Computed values

AM05 run on Cu3Al2RhO6 (C2/m) (remark: doubtful: it includes the strain energy of another functional's geometry) finished: mixing energy relative to CuRhO2 and CuAlO2 in the R-3m structure = -9.732 meV atom⁻¹
DFT (r2SCAN) run on cubic ZnHfF6 (Fm-3m, cubic) finished: volume per atom = 16.2 Å^3/atom
an optimally tuned hybrid (PBE-based, with a spin-orbit correction) run on cubic AgAuF6 (Ia-3, cubic) finished: theoretical band gap indirectness (E_dir − E_g) from the optimally tuned hybrid = 0.08 eV
HSEsol run on monoclinic Pb3S2I2 (C2/m, monoclinic) finished: magnetization M = 0.00 μ_B/atom